CoTeO3 (Pnma) by PBEsol+SOC (remark: not the ground state) → magnetic moment 2.99 μB per formula unit